DFT results

| Crystal | System | Method | Remark | Spin magnetic moment in the -2 charge state [Bohr magnetons] |
|---|---|---|---|---|
| cubic diamond (C) | O–S defect pair (O(C)–S(C)) | DFT-HSE06 | O_C–S_C(-2) has rearranged away from the named sites | 0 |